Simulation summary

Calculations on GeHgRb2Se4 in #121 (-0.5% biaxial strain in the (100) plane) with PBEsol+D3(BJ) yield a volume per atom of 26.8 Å^3/atom.

Calculations on Y3In3Se2S4 in P1 with r2SCAN meta-GGA (remark: doubtful: this method may have relaxed the cell to another structure than the given one) yield a volume per atom of 28.2 Å^3/atom.

With r2SCAN+U, we obtain for NiVO3 in P-1 (at 300 K) a 100 × F_cubic/F_harmonic at classical thermal displacements of 15, a 4ph percentage of the scattering rate of heat-carrying modes of 4 and a wave-like tunneling share of κL in percent of 3.

With r2SCAN meta-GGA, we obtain for Sc4Zr2Sn3N3 in C2/c a N(EF) including spin-orbit coupling of 0.33 per eV per atom.

With WC, we obtain for Rh4Bi3PS4 in R3 a hole effective mass (harmonic mean over directions) of 0.393 m0 and a median of the optical transition energies of 2.082 eV.

Calculations on n-type carriers in CaCu2O4 in #53 with r2SCAN with spin–orbit coupling (remark: The undoped crystal's own electrons and holes change the coefficient by 10 μV/K or more up to 10¹⁸ per cm³ at 900 K, and the second set's often at heavier doping and lower temperature too. Those values hang on the gap, and on giving electrons and holes the same relaxation time. r2SCAN usually makes a gap too narrow) yield a Seebeck coefficient (1e+18 cm⁻³ doping, 600 K) of -782 μV K⁻¹, a Seebeck coefficient (1e+19 cm⁻³ doping, 600 K) of -584 μV K⁻¹, a Seebeck coefficient (1e+20 cm⁻³ doping, 600 K) of -387 μV K⁻¹ and a Seebeck coefficient (1e+21 cm⁻³ doping, 600 K) of -195 μV K⁻¹.

Calculations on AlVO4 in I-4 with r2SCAN meta-GGA yield a B/G ratio of 0.66, a speed of sound (longitudinal) of 3.58 km s⁻¹, a shear wave velocity of 2.54 km s⁻¹, an average sound velocity of 2.75 km s⁻¹, a θD of 300 K and a minimum phonon thermal conductivity of 0.65 W/mK.

Calculations on Cu2GeNiS4 in #5 with r2SCAN meta-GGA yield a mh* (8° from c*) of 0.88 m0, a m*h,b of 1.7 m0 and a valence-band hole effective mass at an angle of 8° to a of 5.2 m0.

With r2SCAN+U shifted to the HSE06 gap, we obtain for Co2(SO4)3 in R-3c a real part of the refractive index at 589 nm with the electric field perpendicular to c of 2.47 and a refractive index n in the crystallographic c direction at λ = 589 nm of 2.27.

Calculations on Sc6YGaO12 in R-3 with HSEsol yield a minimum optical phonon frequency ω_min at the Γ point (imaginary modes negative) of 124.9 cm^-1.

With PET-OMat-S (machine-learned potential), we obtain for ordered BaAuAgSn0.5Ge1.5 in #5 a volume per atom of 24.6 Å^3/atom.

Calculations on CsH2O8P2Sc in #14 (+4.5% uniaxial strain along [100], other dimensions held) with vdW-DF-C09 yield a calculated direct gap Eg,dir of 4.706 eV.

With r2SCAN+rVV10, we obtain for Zr substituting for Sc (site 2 of 4) in YSc4InN6 in Pm (1 in 16) a substitution energy of 0.20 eV.

With r2SCAN meta-GGA, we obtain for tugtupite (AlBeClNa4O12Si4) a B/G ratio of 1.71, a speed of sound (longitudinal) of 6.84 km s⁻¹, a shear wave velocity of 3.92 km s⁻¹, an average sound velocity of 4.35 km s⁻¹, a θD of 534 K and a minimum phonon thermal conductivity of 1.4 W/mK.

Calculations on radium telluride (RaTe) in #225 (temperature: 300) with Boltzmann equation in r2SCAN yield an average lattice thermal conductivity at 300 K (r2SCAN) of 5.09 W/mK, a lattice thermal conductivity along the least conductive direction at 300 K (BTE, r2SCAN) of 5.09 W/mK, a r2SCAN Boltzmann-transport lattice thermal conductivity anisotropy (highest/lowest direction) at 300 K of 1.00, an average frequency-normalised phonon linewidth at 300 K (Boltzmann transport, r2SCAN) of 1.13 % and a relative coherence contribution to the lattice thermal conductivity at 300 K (BTE, r2SCAN) of 0.51 %.

With r2SCAN+U+rVV10, we obtain for CuSe2O6 in Cc a volume per atom of 15.1 Å^3/atom.

With r2SCAN meta-GGA, we obtain for CCo2RuY in #123 a Re εr at 633 nm wavelength of 5.3 and an imaginary dielectric function ε2(633 nm) of 22.

With SevenNet-0 (machine-learned potential), we obtain for InNbNi2 in #123 a minimum optical phonon frequency ω_min at the Γ point (imaginary modes negative) of 88.82 cm^-1.

With PBEsol+DMFT, we obtain for WPdPt in Cmcm (+2.4% biaxial strain in the (100) plane) a largest long-lived d-shell local moment in the paramagnetic state of 0.013 μB, a max. d-shell μ_inst of 0.796 μB and a quasiparticle mass enhancement of 1.016.

With r2SCAN meta-GGA, we obtain for Pd9Sb2Ta in #123 a N(EF) of 0.68 per eV per atom.

With r2SCAN and r2SCAN+rVV10, we obtain for AgSSbSe in #160 a static relative permittivity of 17.4.

Calculations on brownmillerite dicalcium ferrite with HSE06 hybrid DFT yield a high-frequency dielectric constant ε∞ of 4.33, a refractive index (RI) of 2.08, a birefringence Δn of 0.054, an optical reflectivity at photon energies below Eg of 0.123 and an electronic dipole polarizability of 14.1 Å³ per formula unit.

With r2SCAN meta-GGA, we obtain for cubic antiperovskite lithium oxychloride a volume per atom of 11.4 Å^3/atom.

Calculations on Cu3RhY4 in #25 with r2SCAN meta-GGA yield an yttrium 4d occupation number per atom of 2.1, an EF-referenced center of mass of the occupied Y 4d partial DOS of -1.96 eV, a rhodium 4d occupation number per atom of 8.5, an EF-referenced center of mass of the occupied Rh 4d partial DOS of -2.40 eV, a copper 3d occupation number per atom of 9.7 and an EF-referenced center of mass of the occupied Cu 3d partial DOS of -3.35 eV.

Calculations on AsLa4PS2 in #10 with r2SCAN+rVV10 yield a main component Vzz of the EFG tensor at As of 1.19 ×10²¹ V/m², an asymmetry parameter of the electric field gradient at As of 0.01, an As quadrupolar coupling magnitude of 8.92 MHz, a highest-frequency As NQR line of 4.46 MHz, a main component Vzz of the EFG tensor at P of 0.49 ×10²¹ V/m² and an asymmetry parameter of the electric field gradient at P of 0.02.

Calculations on L12-ordered CoNi3 with r2SCAN meta-GGA yield a minimum Co–Ni interatomic distance of 2.47 Å.

Calculations on a Cmcm Y3Ge4(001)/R-3m NaInSe2(01-12) Schottky contact with r2SCAN+rVV10 with HSE06 band edges (remark: this method failed a lab check: a barrier's change between two metals on one substrate) yield an n-type SBH of 0.218 eV and a p-type SBH of 1.56 eV.

With r2SCAN meta-GGA, we obtain for AlNiY in #62 a Re εr at 633 nm wavelength of -0.95 and an imaginary dielectric function ε2(633 nm) of 23.

With r2SCAN meta-GGA, we obtain for InTe3Y in #160 a high-frequency dielectric constant ε∞ of 11.12.

With r2SCAN+rVV10, we obtain for a film of P4_2/mnm RuO2(100) on F-43m CdSe(110) a shortest distance across the interface of 2.22 Å and an interface dipole of 0.59 eV.

Calculations on electrons in SrGe(PO4)2 in C2/m with HSE06 with spin–orbit coupling yield a Seebeck coefficient (1e+18 cm⁻³ doping, 600 K) of -548 μV K⁻¹, a Seebeck coefficient (1e+19 cm⁻³ doping, 600 K) of -353 μV K⁻¹, a Seebeck coefficient (1e+20 cm⁻³ doping, 600 K) of -183 μV K⁻¹ and a Seebeck coefficient (1e+21 cm⁻³ doping, 600 K) of -90 μV K⁻¹.

Calculations on PtIrO4 in Cmmm with r2SCAN meta-GGA yield a plasma frequency ωp of 2.08 eV, a Fermi velocity vF (rms) of 2.40 ×10⁵ m/s, an interconnect figure of merit ρλ of 30.3 ×10⁻¹⁶ Ω m², an ωp,min of 1.28 eV, a largest intraband plasma frequency of 2.58 eV and a figure of merit ρλ along the optimal transport axis of 21.7 ×10⁻¹⁶ Ω m².